Ti$_{2}$SiGe in Pmma, #51 | r2SCAN | volume of the conventional unit cell: 140.1 Å³ | number of formula units Z: 2 | volume per atom: 17.51 Å³
PdIn in Pm$\bar{3}$m, #221 | HSE06 | volume of the conventional unit cell: 34.99 Å³ | number of atoms in the cell: 2
Fe$_{2}$Mn$_{5}$CoAl$_{4}$ in I4mm, #107 | r2SCAN+rVV10 | volume of the conventional unit cell (Z = 2): 313.0 Å³
AlCu in R$\bar{3}$m, #166 | PBEsol | volume of the conventional unit cell (hexagonal axes, 6 atoms): 79.76 Å³ | volume per atom: 13.29 Å³
NbMoMgC in P$\bar{3}$m1, #164 | r2SCAN | volume of the conventional unit cell: 121.6 Å³ | number of formula units Z: 2
CaCl2-type PtO$_{2}$ | r2SCAN+rVV10 | volume of the conventional unit cell: 63.66 Å³ | number of atoms in the cell: 6
CaWO$_{4}$ in P2/c, #13 | MACE-MPA-0 (machine-learned potential) | volume of the conventional unit cell: 163.5 Å³ | number of formula units Z: 2
Zn5S2SeTe2 in R3m | PBEsol | volume of the conventional unit cell (hexagonal axes): 696.0 Å³ | number of atoms in the cell: 30
Pt5Cu in P4/mmm | r2SCAN | volume of the conventional unit cell (Z = 1): 88.09 Å³
PbO in Cmcm, #63 | r2SCAN | volume of the conventional unit cell (Z = 8): 369.6 Å³
Sb$_{2}$SeO$_{6}$ in Ccce, #68 | HSE06 | volume of the conventional unit cell: 469.7 Å³ | number of atoms in the cell: 36
IrGe in Pnma, #62 | PBE | volume of the conventional unit cell: 128.5 Å³ | number of formula units Z: 4
Cd$_{6}$SSe$_{5}$ in P3m1, #156 | Stillinger-Weber (force field) | volume of the conventional unit cell (Z = 1): 326.3 Å³
NiAu$_{4}$ in I4/m, #87 | r2SCAN | volume of the conventional unit cell: 161.9 Å³ | number of formula units Z: 2
Ge3Sn6C in R3m | GFN1-xTB (tight binding) | volume of the conventional unit cell (hexagonal axes, Z = 3): 776.8 Å³
NbW$_{2}$Mo$_{3}$ in Cmmm, #65 | r2SCAN+D3(BJ)-ATM | volume of the conventional unit cell (12 atoms): 191.5 Å³ | volume per atom: 15.96 Å³
In$_{3}$BN$_{3}$Sb in P3m1, #156 | r2SCAN+rVV10 | volume of the conventional unit cell: 132.3 Å³ | number of atoms in the cell: 8
In$_{2}$GaAl$_{2}$Sb$_{5}$ in Cm, #8 | PBEsol | volume of the conventional unit cell: 623.5 Å³ | number of atoms in the cell: 20
ScCdInO4 in R3m | r2SCAN | volume of the conventional unit cell (hexagonal axes): 288.2 Å³ | number of formula units Z: 3
BaYAlTiO$_{6}$ in Cm, #8 | HSEsol | volume of the conventional unit cell (Z = 4): 444.8 Å³
YScAl$_{2}$N$_{4}$ in Cmmm, #65 | PBEsol | volume of the conventional unit cell: 174.2 Å³ | number of atoms in the cell: 16
Cu$_{2}$GaSi in P4/mmm, #123 | r2SCAN | volume of the conventional unit cell: 52.30 Å³ | number of formula units Z: 1 | volume per atom: 13.07 Å³
B20-type MnGe | r2SCAN (remark: doubtful) | volume of the conventional unit cell: 110.6 Å³ | number of atoms in the cell: 8
V$_{9}$Ti$_{2}$Re in Cmmm, #65 | PBEsol | volume of the conventional unit cell (24 atoms): 325.6 Å³ | volume per atom: 13.56 Å³
YAgS$_{2}$ in Pmm2, #25 | SevenNet-l3i5 (machine-learned potential) | volume of the conventional unit cell (4 atoms): 84.98 Å³
TeS$_{2}$ in R$\bar{3}$m, #166 | HSE06+D3 | volume of the conventional unit cell (hexagonal axes): 227.3 Å³ | number of atoms in the cell: 9
Al3B2P2As3 in R3m | PBE | volume of the conventional unit cell (hexagonal axes): 560.0 Å³ | number of formula units Z: 3
tetragonal CeC$_{2}$ in I4/mmm, #139 | LDA | volume of the conventional unit cell (6 atoms): 84.18 Å³
BaPb$_{2}$SrO$_{4}$ in Cmmm, #65 | LDA | volume of the conventional unit cell (16 atoms): 278.0 Å³ | volume per atom: 17.37 Å³
InNiSb in F-43m | r2SCAN | volume of the conventional unit cell (Z = 4): 241.0 Å³
PbCdSTe in P3m1, #156 | PBEsol | volume of the conventional unit cell: 131.7 Å³ | number of atoms in the cell: 4 | volume per atom: 32.93 Å³
Sr$_{2}$ZrTiO$_{6}$ in Amm2, #38 | MACE-MPA-0 (machine-learned potential) | volume of the conventional unit cell: 276.3 Å³ | number of formula units Z: 2 | volume per atom: 13.82 Å³